With r²SCAN, we obtain for Sc3Rh2Ga9 (Immm) an E above hull of 20 meV/atom, a crystal binding energy relative to isolated atoms of 4.13 eV atom⁻¹, a Fermi-level density of states of 0.31 per eV per atom, a γ<sub>band</sub> of 10.4 mJ/(mol K²) and a volumetric mass density of 7.02 g/cm^3. With r²SCAN, we obtain for eta2-CuAl (C2/m) an E above hull of 0.0 meV/atom, a crystal binding energy relative to isolated atoms of 3.98 eV atom⁻¹, a Fermi-level density of states of 0.19 per eV per atom, a γ<sub>band</sub> of 0.92 mJ/(mol K²) and a volumetric mass density of 5.49 g/cm^3. As measured, it has a density of 5.31 g/cm³ (η). With r2SCAN+rVV10, we obtain for Y<sub>7</sub>NBr<sub>12</sub> (R-3) an E above hull of 34 meV/atom, a crystal binding energy relative to isolated atoms of 4.57 eV atom⁻¹, a Fermi-level density of states of 0.33 per eV per atom, a γ<sub>band</sub> of 15.8 mJ/(mol K²) and a volumetric mass density of 4.83 g/cm^3. With r²SCAN, we obtain for intermetallic BaSrPdAg (F-43m) an E above hull of 82 meV/atom, a crystal binding energy relative to isolated atoms of 3.06 eV atom⁻¹, a Fermi-level density of states of 0.56 per eV per atom, a γ<sub>band</sub> of 5.28 mJ/(mol K²) and a volumetric mass density of 6.20 g/cm^3. With r²SCAN, we obtain for intermetallic V<sub>2</sub>IrPd (P4/mmm) an E above hull of 77 meV/atom, a crystal binding energy relative to isolated atoms of 5.55 eV atom⁻¹, a Fermi-level density of states of 0.72 per eV per atom, a γ<sub>band</sub> of 6.80 mJ/(mol K²), a volumetric mass density of 11.91 g/cm^3 and an E<sub>form</sub> (SOC) of -0.407 eV atom⁻¹. With r2SCAN+rVV10, we obtain for intermetallic Mg<sub>4</sub>Bi<sub>3</sub> (I-43d) an E above hull of 79 meV/atom, a crystal binding energy relative to isolated atoms of 2.35 eV atom⁻¹, a Fermi-level density of states of 0.63 per eV per atom, a γ<sub>band</sub> of 10.43 mJ/(mol K²), a volumetric mass density of 6.71 g/cm^3 and an E<sub>form</sub> (SOC) of -0.226 eV atom⁻¹. Calculations on SrMgIn4 (Immm) with r²SCAN yield an E above hull of 35 meV/atom, a crystal binding energy relative to isolated atoms of 2.53 eV atom⁻¹, a Fermi-level density of states of 0.36 per eV per atom, a γ<sub>band</sub> of 5.10 mJ/(mol K²) and a volumetric mass density of 5.71 g/cm^3. Calculations on SrCa<sub>7</sub>Mn<sub>6</sub>Ti<sub>2</sub>O<sub>23</sub> (P1) with r2SCAN+U yield an E above hull of 41 meV/atom, a Fermi-level density of states of 0.07 per eV per atom, a γ<sub>band</sub> of 6.6 mJ/(mol K²) and a volumetric mass density of 4.45 g/cm^3. With r²SCAN, we obtain for PuMgSnH (plutonium magnesium tin hydride) (P4/nmm) an E above hull of 0.0 meV/atom, a crystal binding energy relative to isolated atoms of 3.15 eV atom⁻¹, a Fermi-level density of states of 0.53 per eV per atom, a γ<sub>band</sub> of 5.00 mJ/(mol K²), a volumetric mass density of 8.11 g/cm^3 and an E<sub>form</sub> (SOC) of -0.495 eV atom⁻¹. With r²SCAN, we obtain for intermetallic Ca<sub>3</sub>Zn<sub>2</sub>Ga<sub>9</sub> (Immm) an E above hull of 50 meV/atom, a crystal binding energy relative to isolated atoms of 2.88 eV atom⁻¹, a Fermi-level density of states of 0.31 per eV per atom, a γ<sub>band</sub> of 10.2 mJ/(mol K²) and a volumetric mass density of 5.47 g/cm^3. With r²SCAN, we obtain for CaNi<sub>4</sub>Si<sub>4</sub> (calcium nickel silicide) (I4/m) an E above hull of 44 meV/atom, a crystal binding energy relative to isolated atoms of 4.90 eV atom⁻¹, a Fermi-level density of states of 0.16 per eV per atom, a γ<sub>band</sub> of 3.42 mJ/(mol K²) and a volumetric mass density of 4.93 g/cm^3. Calculations on YbU(BO3)2 (R-3) with r2SCAN+U yield an E above hull of 2 meV/atom, a Fermi-level density of states of 0.92 per eV per atom, a γ<sub>band</sub> of 21.8 mJ/(mol K²) and a volumetric mass density of 7.01 g/cm^3. Calculations on intermetallic Y<sub>5</sub>Bi<sub>3</sub> (P6<sub>3</sub>/mcm) with r2SCAN+rVV10 yield an E above hull of 0.0 meV/atom, a crystal binding energy relative to isolated atoms of 4.56 eV atom⁻¹, a Fermi-level density of states of 0.61 per eV per atom, a γ<sub>band</sub> of 11.44 mJ/(mol K²), a volumetric mass density of 7.73 g/cm^3 and an E<sub>form</sub> (SOC) of -0.858 eV atom⁻¹. Calculations on intermetallic LaAgIn<sub>3</sub> (C2/m) with r²SCAN yield an E above hull of 85 meV/atom, a crystal binding energy relative to isolated atoms of 3.19 eV atom⁻¹, a Fermi-level density of states of 0.39 per eV per atom, a γ<sub>band</sub> of 4.65 mJ/(mol K²) and a volumetric mass density of 7.65 g/cm^3. Calculations on FeTa<sub>2</sub>S<sub>6</sub> (iron tantalum sulfide) (C2/m) with r2SCAN+rVV10 yield an E above hull of 53 meV/atom, a crystal binding energy relative to isolated atoms of 5.39 eV atom⁻¹, a Fermi-level density of states of 0.14 per eV per atom, a γ<sub>band</sub> of 2.97 mJ/(mol K²), a volumetric mass density of 5.85 g/cm^3 and an E<sub>form</sub> (SOC) of -0.938 eV atom⁻¹. Calculations on intermetallic Sc<sub>2</sub>RhZn (Fm-3m) with r²SCAN yield an E above hull of 39 meV/atom, a crystal binding energy relative to isolated atoms of 4.44 eV atom⁻¹, a Fermi-level density of states of 0.56 per eV per atom, a γ<sub>band</sub> of 5.24 mJ/(mol K²) and a volumetric mass density of 6.14 g/cm^3. With r²SCAN, we obtain for intermetallic La<sub>3</sub>Ir<sub>2</sub>In<sub>3</sub> (P-62m) an E above hull of 75 meV/atom, a crystal binding energy relative to isolated atoms of 4.84 eV atom⁻¹, a Fermi-level density of states of 0.72 per eV per atom, a γ<sub>band</sub> of 13.52 mJ/(mol K²), a volumetric mass density of 9.24 g/cm^3 and an E<sub>form</sub> (SOC) of -0.670 eV atom⁻¹. Calculations on intermetallic Y<sub>3</sub>Sn<sub>4</sub> (Cmcm) with r²SCAN yield an E above hull of 13 meV/atom, a crystal binding energy relative to isolated atoms of 4.38 eV atom⁻¹, a Fermi-level density of states of 0.32 per eV per atom, a γ<sub>band</sub> of 5.32 mJ/(mol K²), a volumetric mass density of 6.41 g/cm^3 and an E<sub>form</sub> (SOC) of -0.750 eV atom⁻¹. With r²SCAN, we obtain for Ca2IrPt3Sn4 (P-4m2) an E above hull of 59 meV/atom, a crystal binding energy relative to isolated atoms of 4.86 eV atom⁻¹, a Fermi-level density of states of 0.36 per eV per atom, a γ<sub>band</sub> of 8.5 mJ/(mol K²), a volumetric mass density of 10.17 g/cm^3 and an E<sub>form</sub> (SOC) of -0.697 eV atom⁻¹. Calculations on intermetallic Ta<sub>3</sub>Nb<sub>4</sub>Ru (P4/mmm) with r²SCAN yield an E above hull of 58 meV/atom, a crystal binding energy relative to isolated atoms of 7.10 eV atom⁻¹, a Fermi-level density of states of 0.92 per eV per atom, a γ<sub>band</sub> of 17.28 mJ/(mol K²), a volumetric mass density of 12.12 g/cm^3 and an E<sub>form</sub> (SOC) of -0.121 eV atom⁻¹. Calculations on LiPuZrSe<sub>4</sub> (lithium plutonium zirconium selenide) (Imma) with r2SCAN+rVV10 yield an E above hull of 47 meV/atom, a crystal binding energy relative to isolated atoms of 4.80 eV atom⁻¹, a Fermi-level density of states of 0.03 per eV per atom, a γ<sub>band</sub> of 0.49 mJ/(mol K²), a volumetric mass density of 5.83 g/cm^3 and an E<sub>form</sub> (SOC) of -1.633 eV atom⁻¹. With r²SCAN, we obtain for TaWN (tantalum tungsten nitride) (P4/nmm) an E above hull of 78 meV/atom, a crystal binding energy relative to isolated atoms of 7.73 eV atom⁻¹, a Fermi-level density of states of 0.22 per eV per atom, a γ<sub>band</sub> of 1.59 mJ/(mol K²), a volumetric mass density of 16.88 g/cm^3 and an E<sub>form</sub> (SOC) of -0.817 eV atom⁻¹. Calculations on intermetallic La<sub>2</sub>Pt<sub>8</sub>Sn (Amm2) with r²SCAN yield an E above hull of 27 meV/atom, a crystal binding energy relative to isolated atoms of 6.01 eV atom⁻¹, a Fermi-level density of states of 0.47 per eV per atom, a γ<sub>band</sub> of 12.1 mJ/(mol K²), a volumetric mass density of 14.85 g/cm^3 and an E<sub>form</sub> (SOC) of -0.834 eV atom⁻¹. With r²SCAN, we obtain for intermetallic ErPdAl (Pnma) an E above hull of 0.0 meV/atom, a Fermi-level density of states of 0.40 per eV per atom, a γ<sub>band</sub> of 2.82 mJ/(mol K²) and a volumetric mass density of 8.65 g/cm^3. With r²SCAN, we obtain for intermetallic Sr<sub>4</sub>PdIn<sub>3</sub> (Pmm2) an E above hull of 35 meV/atom, a crystal binding energy relative to isolated atoms of 2.86 eV atom⁻¹, a Fermi-level density of states of 0.54 per eV per atom, a γ<sub>band</sub> of 10.24 mJ/(mol K²) and a volumetric mass density of 4.89 g/cm^3. With r2SCAN+rVV10, we obtain for La<sub>6</sub>AgTe<sub>8</sub> (lanthanum silver telluride) (R-3) an E above hull of 119 meV/atom, a crystal binding energy relative to isolated atoms of 4.87 eV atom⁻¹, a Fermi-level density of states of 0.45 per eV per atom, a γ<sub>band</sub> of 15.8 mJ/(mol K²), a volumetric mass density of 6.49 g/cm^3 and an E<sub>form</sub> (SOC) of -1.622 eV atom⁻¹. Calculations on intermetallic Ba<sub>8</sub>Au<sub>2</sub>In (C2/m) with r²SCAN yield an E above hull of 82 meV/atom, a crystal binding energy relative to isolated atoms of 2.68 eV atom⁻¹, a Fermi-level density of states of 0.86 per eV per atom, a γ<sub>band</sub> of 22.4 mJ/(mol K²), a volumetric mass density of 5.38 g/cm^3 and an E<sub>form</sub> (SOC) of -0.364 eV atom⁻¹. With r²SCAN, we obtain for Fe<sub>5</sub>Si<sub>2</sub>B (I4/mcm) an E above hull of 46 meV/atom, a crystal binding energy relative to isolated atoms of 5.08 eV atom⁻¹, a Fermi-level density of states of 0.71 per eV per atom, a γ<sub>band</sub> of 13.28 mJ/(mol K²) and a volumetric mass density of 6.85 g/cm^3. Calculations on Zr3TiCo3 (C2/m) with r²SCAN yield an E above hull of 119 meV/atom, a crystal binding energy relative to isolated atoms of 5.31 eV atom⁻¹, a Fermi-level density of states of 0.71 per eV per atom, a γ<sub>band</sub> of 11.69 mJ/(mol K²) and a volumetric mass density of 7.20 g/cm^3. Calculations on La<sub>2</sub>ZnP<sub>4</sub> (lanthanum zinc phosphide) (P-4m2) with r²SCAN yield an E above hull of 162 meV/atom, a crystal binding energy relative to isolated atoms of 4.29 eV atom⁻¹, a Fermi-level density of states of 0.21 per eV per atom, a γ<sub>band</sub> of 3.50 mJ/(mol K²) and a volumetric mass density of 5.08 g/cm^3. Calculations on intermetallic Ag<sub>4</sub>Au<sub>5</sub>In (P4/mmm) with r²SCAN yield an E above hull of 46 meV/atom, a crystal binding energy relative to isolated atoms of 3.17 eV atom⁻¹, a Fermi-level density of states of 0.32 per eV per atom, a γ<sub>band</sub> of 7.4 mJ/(mol K²), a volumetric mass density of 14.07 g/cm^3 and an E<sub>form</sub> (SOC) of -0.068 eV atom⁻¹. Calculations on intermetallic Y<sub>4</sub>RhAg<sub>3</sub> (P4/mmm) with r²SCAN yield an E above hull of 9 meV/atom, a crystal binding energy relative to isolated atoms of 4.27 eV atom⁻¹, a Fermi-level density of states of 0.65 per eV per atom, a γ<sub>band</sub> of 12.24 mJ/(mol K²) and a volumetric mass density of 7.12 g/cm^3.